[r2SCAN+D3(BJ)] VS2 (vanadium(IV) sulfide) in P-6m2, no. 187: cell volume V = 161.3 Å³, number of atoms in the cell = 9
[DFT (PBEsol)] CLi in Immm, no. 71: volume of the unit cell = 91.15 Å³, number of atoms in the cell = 8, volume per atom = 11.39 Å³